First-principles data

## Ir4TiLa2Si3 [P-4m2]
DFT (r2SCAN) results
shear elastic modulus: 67.5 GPa
elastic modulus: 179 GPa
Poisson's ratio: 0.32
ρ_calc: 10.9 g/cm³
bulk modulus: 169 GPa
universal elastic anisotropy index: 0.08

## AlHg3AsSF4 [P3m1]
r2SCAN+rVV10 results
shear elastic modulus: 13 GPa
elastic modulus: 36 GPa

## BaTa2S6 [C2/m]
r2SCAN+rVV10 results
shear elastic modulus: 17.7 GPa
elastic modulus: 46.5 GPa
Poisson's ratio: 0.32
ρ_calc: 4.82 g/cm³
bulk modulus: 39.2 GPa
universal elastic anisotropy index: 2.4

## Ir3Co3V2 [Pmmm]
DFT (r2SCAN) results
shear elastic modulus: 161 GPa
elastic modulus: 396 GPa
Poisson's ratio: 0.23
ρ_calc: 14.2 g/cm³
bulk modulus: 244 GPa
universal elastic anisotropy index: 0.54

## InZn3Zr4 [P4/mmm]
DFT (r2SCAN) results
shear elastic modulus: 37.6 GPa
elastic modulus: 101 GPa
Poisson's ratio: 0.35
ρ_calc: 7.28 g/cm³
bulk modulus: 109 GPa
universal elastic anisotropy index: 4.3

## BaF4 [P2_1/m]
DFT (r2SCAN) results
shear elastic modulus: 22.9 GPa
elastic modulus: 61.4 GPa
Poisson's ratio: 0.34
ρ_calc: 5.04 g/cm³
bulk modulus: 63.1 GPa
universal elastic anisotropy index: 3.0

## RuTi3 [Immm]
DFT (r2SCAN) results
shear elastic modulus: 81 GPa
elastic modulus: 207 GPa

## antiperovskite InPr3N [Pm-3m]
r2SCAN+rVV10 results
shear elastic modulus: 55.6 GPa
elastic modulus: 136 GPa
Poisson's ratio: 0.22
ρ_calc: 7.07 g/cm³
bulk modulus: 80.4 GPa
universal elastic anisotropy index: 0.07